potassium platinum uranium sulfide (K₂Pt₃US₆) in Fmmm by DFT (r2SCAN) => distance to the convex hull 6 meV per atom, cohesive energy per atom 4.64 eV atom⁻¹, density 6.21 g/cc, E_form (SOC) -1.137 eV atom⁻¹
calcium tungstate (CaWO₄) in P2₁/c by DFT (r2SCAN) => VB1–VB2 splitting 0.03 eV